Computed values

Ni5Cu4Be4Ge (No. 123); r2SCAN; unit cell volume (Z = 1): 142.0 Å³; volume per atom: 10.14 Å³
KCl3 (No. 166); LDA; cell volume (hexagonal axes, 12 atoms): 420.0 Å³
Pb2HgSnS4 (No. 25); SCAN; unit-cell volume: 197.6 Å³; number of formula units Z: 1; volume per atom: 24.70 Å³
antifluorite Mg2C; r²SCAN+D4; cell volume V: 157.7 Å³; number of formula units Z: 4; volume per atom: 13.14 Å³
Sn2SeO3 (No. 166); MACE-MPA-0 (machine-learned potential); cell volume V (hexagonal axes, Z = 6): 634.9 Å³; volume per atom: 17.63 Å³
CdSn3O4 (No. 99); rev-vdW-DF2; unit-cell volume: 144.3 Å³; number of formula units Z: 1
KCdF2Br (No. 123); r²SCANh; unit cell volume: 108.6 Å³; number of atoms in the cell: 5
ThTi6N2 (No. 113); r2SCAN; unit-cell volume (72 atoms): 1140 Å³
BaPbSr2Hf2S8 (No. 38); r2SCAN; conventional cell volume (28 atoms): 736.6 Å³; volume per atom: 26.31 Å³
MgYCu4 (F-43m); r²SCAN+rVV10; unit-cell volume: 364.0 Å³; number of atoms in the cell: 24; volume per atom: 15.17 Å³
TaNb6Sb (No. 38); r2SCAN; unit cell volume: 293.0 Å³; number of formula units Z: 2
layered LiMoO2 (No. 166); LDA; unit cell volume (hexagonal axes): 103.2 Å³; number of formula units Z: 3
KBa2BiO (P4/mmm); HSE06; volume of the unit cell: 156.8 Å³; number of formula units Z: 1; volume per atom: 31.37 Å³
Cs2FeO4 (No. 62); r²SCAN+U; conventional cell volume (Z = 4): 587.4 Å³
Sc2InN3 (No. 11); LDA; cell volume: 136.9 Å³; number of formula units Z: 2; volume per atom: 11.41 Å³
Pt2VS6 (No. 12); rVV10; volume of the conventional unit cell: 358.9 Å³; number of atoms in the cell: 18; volume per atom: 19.94 Å³